formula & space group & functional & dimensionless figure of merit at 600 K, optimized over hole concentration, with the phonon thermal conductivity scaled from 300 K \\
\hline
Tl2CuCdScTe4 & C2/m & derived from AMSET without the carriers' screening of phonons (r2SCAN's bands fitted to HSE06's, with spin-orbit coupling), and from the phonons' Boltzmann equation (r2SCAN) & 1.07 \\